r2SCAN gives NaGaSe2 in #122 a wavenumber of the lowest-lying optical phonon at the Brillouin zone centre (negative if imaginary) of 57.69 cm^-1. PBEsol gives TiPdGe in #216 (under biaxial strain of -0.75% in the (110) plane) a wavenumber of the lowest-lying optical phonon at the Brillouin zone centre (negative if imaginary) of 209.1 cm^-1. MACE-MPA-0 (machine-learned potential) gives Sc2ZnAl3 in R-3m a wavenumber of the lowest-lying optical phonon at the Brillouin zone centre (negative if imaginary) of 109.7 cm^-1. r²SCAN+rVV10 predicts that NbReMo2Se8 in #25 (under biaxial strain of -1.5% in the (010) plane) has a wavenumber of the lowest-lying optical phonon at the Brillouin zone centre (negative if imaginary) of 28.16 cm^-1. PET-OMAD-S (machine-learned potential) predicts that ordered NaAlS0.5Se1.5 in #5 has a wavenumber of the lowest-lying optical phonon at the Brillouin zone centre (negative if imaginary) of 59.16 cm^-1.